Computed values

Calculations on rhombohedral perovskite CsGeI3 with LAK yield a unit cell volume (hexagonal axes) of 703.4 Å³ and a number of formula units Z of 3.
Calculations on palladosilicide (Pd2Si) with r²SCAN+rVV10 yield a volume of the unit cell of 125.7 Å³, a number of formula units Z of 3 and a volume per atom of 13.97 Å³.
With r²SCAN, we obtain for Ti2CoIr2CuAl2 [P-4m2] a conventional cell volume of 109.6 Å³ and a number of formula units Z of 1.
With GFN1-xTB (tight binding), we obtain for wurtzite AlP a volume of the conventional unit cell (Z = 2) of 86.01 Å³.
Calculations on Hf(TeO3)2 [P21/c] with r²SCAN+rVV10 yield a volume of the conventional unit cell (Z = 4) of 486.4 Å³.
Calculations on ordered HgGa0.5Al0.5 [C2/m] with HSE06 yield a conventional cell volume of 166.7 Å³ and a number of atoms in the cell of 8.
Calculations on NaLiO [Pnma] with r²SCAN yield a unit cell volume of 144.7 Å³ and a number of atoms in the cell of 12.
With PBEsol, we obtain for WO3 [Pm-3m] a unit cell volume (Z = 1) of 55.21 Å³.
With HSE06, we obtain for Cu2AlInSeSTe2 [P1] a cell volume V of 202.3 Å³ and a number of formula units Z of 1.
Calculations on Zn3NiTe5 [P3] with r²SCAN+rVV10 yield a conventional cell volume (Z = 8) of 1917 Å³ and a volume per atom of 26.62 Å³.
With r²SCAN, we obtain for BaCuP [P63/mmc] a cell volume V of 140.0 Å³ and a number of atoms in the cell of 6.
With PET-OMAD-S (machine-learned potential), we obtain for LiTiPt2 [Fm-3m] a unit cell volume (16 atoms) of 224.2 Å³ and a volume per atom of 14.01 Å³.
Calculations on Ca4PtCu [C2/c] with r²SCAN yield a unit cell volume (Z = 4) of 691.0 Å³.
Calculations on BiPO4 [I41/a] with r²SCAN yield a cell volume V (Z = 4) of 282.2 Å³.
With r²SCAN, we obtain for Ca3Pt7Si4 [C2/m] a unit cell volume (Z = 2) of 474.3 Å³.
With rev-vdW-DF2, we obtain for TaNbCN [Cm] a unit cell volume (Z = 2) of 89.42 Å³.